Computed values

compound  symmetry  case  theory  (0/+1) defect level above the top of the valence band [eV]  (0/+1) defect level below the bottom of the conduction band [eV]  (−1/0) defect level above the top of the valence band [eV]
C$_{19}$H$_{20}$O  Cmc2$_{1}$  Cl-for-O substitution  r²SCAN+rVV10 with HSE06 band edges  0.69  3.69  4.19